First-principles data

Q: What does DFT-r2SCAN give for BaCu(PO4)F in P212121?
A: The vibrational free energy at 50 K is 73 meV per atom, the vibrational free energy at 100 K is 71 meV per atom, the vibrational free energy at 200 K is 60 meV per atom, the vibrational free energy at 298 K is 42 meV per atom, the vibrational free energy at 600 K is -50 meV per atom and the vibrational free energy at 1000 K is -225 meV per atom.

Q: What does DFT-r2SCAN give for orthorhombic CaSc2S4 in Pnma, no. 62?
A: The vibrational free energy at 50 K is 40 meV per atom, the vibrational free energy at 100 K is 38 meV per atom, the vibrational free energy at 200 K is 25 meV per atom, the vibrational free energy at 298 K is 1 meV per atom, the vibrational free energy at 600 K is -112 meV per atom and the vibrational free energy at 1000 K is -321 meV per atom.